Bi₃FeO₆ (Cmc2₁) by r2SCAN+U => largest atomic moment 3.71 μB, magnetisation 0.00 T, lead of parallel spins over the best other order -3 meV per magnetic atom
Ga2(SeO4)3 (R-3) by r²SCAN => formation energy -1.0 eV/atom [experimental value: Ga2(SeO4)3 (phase not stated): formation enthalpy = -472.8 kcal/mol (298 K)]
AgTiO(PO4) (C2/c) by r²SCAN => r2SCAN gap without the coupling 1.83 eV
ErCl₃ (erbium chloride) (C2/m) by r2SCAN+D4 => lattice constant a 6.784 Å, lattice constant b 11.712 Å, lattice constant c 6.422 Å, cell angle β 110.33 degrees
C₂SiTi₄ (Cmcm) by r²SCAN => resistivity at 300 K of a square wire 8 nm wide in r2SCAN, with any correction for spin-orbit coupling 26.3 μΩ cm, Drude lifetime of the electrons at 300 K in r2SCAN, with any correction for spin-orbit coupling 14.8 fs, phonon-limited resistivity at 77 K by Ziman's formula in r2SCAN, with any correction for spin-orbit coupling 2.13 μΩ cm, plasma energy in r2SCAN, with any correction for spin-orbit coupling 3.29 eV, rise of the phonon-limited resistivity with temperature at 300 K in r2SCAN, with any correction for spin-orbit coupling 0.451 % per K, ratio of the highest to the lowest resistivity by direction in r2SCAN, with any correction for spin-orbit coupling 2.41
TlGaCl6 (C2) by GW (G₀W₀@HSE06) => calculated smallest direct gap 5.013 eV, median energy of the optical transitions 11.00 eV
As₃Bi₃La₈ (C2) by r2SCAN+rVV10 => net spin moment (with spin-orbit coupling) 1.10 μB per formula unit
RbDyS2 (R-3m), at 600 K by r2SCAN+rVV10 => lattice thermal conductivity (a) 2.5 W/(m K), lattice thermal conductivity (b) 2.5 W/(m K), lattice thermal conductivity (c) 1.4 W/(m K)